monoclinic NiLiBaF6 [C2, No. 5] by PBEsol -> ⟨d⟩ from the Li site to its 4 NNs 2.009 Å